First-principles data

Q: What does PET-OMat-S+D3(BJ) (machine-learned potential) give for C6H4ClNO2 in P1?
A: The frequency of the lowest Γ-point optical mode (negative values denote imaginary frequencies) is 60.67 cm-1.

Task: estimate the HSE06 hybrid DFT result for a pair made of arsenic at a substitutional site and zinc at a substitutional site in c-Si.
Answer: E_bind (> 0 is attractive) for As_Si^{+1} + Zn_Si^{0} -> (As_Si-Zn_Si)^{+1} 0.71 eV, E_bind (> 0 is attractive) for As_Si^{+1} + Zn_Si^{-1} -> (As_Si-Zn_Si)^{0} 1.02 eV and E_bind (> 0 is attractive) for As_Si^{+1} + Zn_Si^{-2} -> (As_Si-Zn_Si)^{-1} 1.32 eV

Q: What does r2SCAN meta-GGA give for MgLa3Y2 in No. 123 (remark: doubtful: it relaxed to a cell whose proportions differ from the given one's by over 8%)?
A: The DOS within ~0.2 eV of EF is 1.409 states/eV per atom, the G_VRH is 14.39 GPa, the E_VRH is 37.53 GPa, the elastic modulus C11 is 52.84 GPa, the elastic modulus C12 is 12.04 GPa and the elastic modulus C13 is 30.40 GPa.

Q: What does r2SCAN meta-GGA give for K3Y3Sb4 in No. 220?
A: The net magnetization is 0.00 μB per atom.

Q: What does r2SCAN meta-GGA give for Y3Ir3In2Sn in No. 38?
A: The electric field gradient Vzz at In is -3.29 ×10²¹ V/m², the In-site field-gradient asymmetry parameter is 0.75, the absolute value of the nuclear quadrupole coupling constant of indium is 61.4 MHz, the frequency of the uppermost In NQR line is 9.76 MHz and the electric field gradient Vzz at Sn is 1.48 ×10²¹ V/m².

Q: What does r2SCAN shifted to the HSE06 gap+SOC give for Tl3As2F9 in No. 164?
A: The lowest photon energy with direct absorption coefficient α_dir ≥ 1 μm⁻¹ is 3.75 eV, the computed optical absorption onset relative to Eg is 0.50 eV, the lowest photon energy with direct absorption coefficient α_dir ≥ 10 μm⁻¹ is 4.75 eV, the 589 nm absorption coefficient due to k-conserving transitions is 0.00 per μm and the ideal solar cell efficiency η (thickness L = 0.5 μm, direct absorption) is 0.3 %.

Q: What does r2SCAN meta-GGA give for YMgTiS4 in No. 74?
A: The E above hull is 69 meV atom⁻¹, the cohesive energy is 5.05 eV atom⁻¹ and the theoretical density is 3.08 g/cm³.

Q: What does MACE-MPA-0 (machine-learned potential) give for Mo5CoPd3Pt in No. 25?
A: The frequency of the lowest Γ-point optical mode (negative values denote imaginary frequencies) is 49.24 cm-1.

Q: What does HSE06 hybrid DFT give for SrPtGe3 in No. 107?
A: The frequency of the lowest Γ-point optical mode (negative values denote imaginary frequencies) is 93.08 cm-1.

Task: estimate the HSE06 hybrid DFT result for Li15Ta16O48 in No. 146.
Answer: maximum absolute site-projected moment within O spheres 0.15 Bohr magnetons

Task: estimate the HSE06 hybrid DFT result for CsKPaBr6 in No. 163.
Answer: computed direct gap Eg^dir 3.41 eV

Task: estimate the r2SCAN+rVV10 result for the antiperovskite K3AuO(110)/rhombohedral Sb2Te3(0001) interface.
Answer: work of separation 0.326 J m-2, shortest interatomic distance across the interface 3.36 Å and interface dipole Δ -2.40 eV

Task: estimate the r2SCAN+U result for ZnFeF4 in No. 65 (at 300 K).
Answer: 50% quantile of the κL-weighted phonon frequency distribution for a 100 nm grain size 95 cm-1 and 90% quantile of the κL-weighted phonon frequency distribution for a 100 nm grain size 225 cm-1

Task: estimate the r2SCAN with HSE06 band edges result for a vacant niobium site in ordered LiTa0.125Nb0.875O3 in No. 146 (site 9b at 0.17 0.83 0.11) (remark: further charges may be stable).
Answer: E(0/+2) - E_VBM 1.42 eV, E_CBM - E(0/+2) 3.62 eV, E(−5/0) - E_VBM 2.44 eV and E_CBM - E(−5/0) 2.60 eV

Q: What does r2SCAN meta-GGA give for Hf5ZrN6 in No. 12?
A: The unscreened Drude plasma energy is 7.80 eV, the minimum unscreened plasma energy over polarizations is 7.58 eV, the lowest plasmon energy ħω_pl is 3.51 eV, the transparency window width above the plasmon energy is 0.05 eV, the quasi-static Q_LSPR (−ε1/ε2) at 633 nm is 9.4 and the solar absorptivity of the opaque material is 9 %.

Task: estimate the optB88-vdW result for CdPb5S2Se4 in No. 1 (remark: doubtful: it includes the strain energy of another functional's geometry).
Answer: E_form -0.62 eV atom⁻¹